Q: What does derived from r²SCAN and from the RPA on formation and cohesion (on PBE's orbitals) give for trigonal Al<sub>2</sub>SrH<sub>2</sub> (#164)?
A: The random-phase approximation (RPA) correction to the energy of formation is 0.02 eV/atom.